Calculated properties

Within HSE06 hybrid DFT, Sn3Ge2SiN8 in R3m (-0.5% uniaxial strain along [1-100]) is found to have a mean transverse strain of 0.108 %. tetragonal Au3Cd in I4/mmm (ε_[110] = -2%, uniaxial) was studied in r2SCAN meta-GGA, where its mean transverse strain equals 0.823 %. rhombohedral Ba3Lu4O9 in R3 (ε_[1-100] = +0.75%, uniaxial) was studied in r2SCAN meta-GGA, where its mean transverse strain equals -0.202 %. Within r2SCAN meta-GGA, rhombohedral AuInS2 in R-3m (ε_[0001] = +1%, uniaxial) is found to have a mean transverse strain of -0.454 %.